HSE06+D3 gives C20H18 (C2) a volume of the conventional unit cell of 679.6 Å³ and a number of atoms in the cell of 76.

SG4 gives Sr2ZnCd3Sn2Si2 (C2, #5) a conventional cell volume (20 atoms) of 475.7 Å³ and a volume per atom of 23.79 Å³.

vdW-DF2 predicts that Ni3Te4 (R-3m) has a volume of the unit cell (hexagonal axes) of 520.2 Å³, a number of formula units Z of 3 and a volume per atom of 24.77 Å³.

WC predicts that Ca2PtNi3 (R-3m, #166) has a conventional cell volume (hexagonal axes, Z = 3) of 282.3 Å³ and a volume per atom of 15.68 Å³.

r2SCAN+SOC predicts that CsLi2F3 (I4/mmm) has a unit cell volume (12 atoms) of 161.2 Å³ and a volume per atom of 13.43 Å³.

r2SCAN+D3(BJ) predicts that MoW2S8 (P-3m1, #164) (remark: doubtful: it relaxed to a cell whose proportions differ from the given one's by over 8%) has a unit-cell volume (Z = 1) of 255.3 Å³.

HSE06+D3(BJ) predicts that Y2S2BrI (Pmm2) has a conventional cell volume of 179.4 Å³ and a number of formula units Z of 1.

r2SCAN+rVV10 predicts that CuC2O2N4H (P212121, #19) has a unit cell volume of 458.8 Å³ and a number of atoms in the cell of 40.

DFT-PBEsol predicts that SrCu2GeSe4 (I-42m, #121) has a unit cell volume of 366.4 Å³ and a number of atoms in the cell of 16.

MACE-MPA-0 (machine-learned potential) predicts that GdIn4 (P21/m) has a unit cell volume (10 atoms) of 258.6 Å³.

mBEEF gives Zn2Ta3NbN8 (R-3m, #166) a unit cell volume (hexagonal axes) of 498.2 Å³ and a number of formula units Z of 3.

MACE-MPA-0 (machine-learned potential) gives CaMg4Hf (P-6m2, #187) a volume of the unit cell (Z = 2) of 298.4 Å³.

MS-PBEl gives HfRu2Sb2 (I4/mmm, #139) a cell volume of 196.4 Å³, a number of formula units Z of 2 and a volume per atom of 19.64 Å³.

DFT-r2SCAN gives IrO2F (Cc, #9) a unit cell volume (Z = 4) of 183.8 Å³ and a volume per atom of 11.49 Å³.

revTPSS gives Ca5(PO4)3F (calcium fluoride phosphate) (P63/m, #176) a volume of the unit cell of 526.7 Å³ and a number of atoms in the cell of 42.

DFT-r2SCAN predicts that MgY2O4 (Cmce, #64) has a volume of the conventional unit cell of 341.5 Å³ and a number of formula units Z of 4.

DFT-r2SCAN predicts that SrPt6As2 (Pa-3) has a unit cell volume of 660.6 Å³ and a number of atoms in the cell of 36.

DFT-PBEsol gives Ba4La2Cu5TaO14 (P4/mbm, #127) a conventional cell volume of 730.6 Å³ and a number of formula units Z of 2.

optPBE-vdW predicts that SrPt2ZnCd (I-4m2) has a conventional cell volume (Z = 2) of 220.9 Å³.

r2SCAN+rVV10 predicts that Hg2SnSe4 (P-42m, #111) has a unit cell volume of 201.1 Å³ and a number of atoms in the cell of 7.

DFT (LDA) gives V4ZnC2Sb (P-6m2, #187) a unit cell volume (8 atoms) of 96.85 Å³.

r2SCAN+SOC gives Ba2PtCu (R3m) a unit cell volume (hexagonal axes) of 442.6 Å³, a number of formula units Z of 3 and a volume per atom of 36.88 Å³.

DFT-r2SCAN predicts that Sc8Ni2Ag (C2/m, #12) has a unit cell volume (Z = 2) of 462.9 Å³.

DFT-PBEsol gives NbCu8 (I4/mmm, #139) a volume of the unit cell of 219.5 Å³, a number of formula units Z of 2 and a volume per atom of 12.20 Å³.

DFT-r2SCAN predicts that Rb2NaAl6F21 (C2, #5) has a volume of the conventional unit cell (60 atoms) of 783.6 Å³.

DFT (LDA) gives Sn4ZnSe5 (I4/mmm, #139) a unit cell volume (Z = 2) of 488.8 Å³ and a volume per atom of 24.44 Å³.

r2SCAN+rVV10 predicts that Ac2Th2O7 (Fd-3m) has a unit cell volume (88 atoms) of 1543 Å³.

PET-MAD-S 1.6 (machine-learned potential) predicts that W8AlGa3 (Immm, #71) has a volume of the unit cell of 370.8 Å³ and a number of formula units Z of 2.

DFT-PBEsol predicts that HfSi (hafnium monosilicide) (Cmmm, #65) has a unit cell volume (Z = 2) of 68.24 Å³.

r2SCAN+U gives Li7Co3O10 (P-1) a unit cell volume (Z = 1) of 159.2 Å³ and a volume per atom of 7.960 Å³.

HSEsol gives Nb6AlSn (Pm-3) a cell volume of 139.4 Å³ and a number of formula units Z of 1.

DFT-r2SCAN predicts that CaZrGeO5 (C2/c, #15) has a cell volume V of 428.9 Å³, a number of atoms in the cell of 32 and a volume per atom of 13.40 Å³.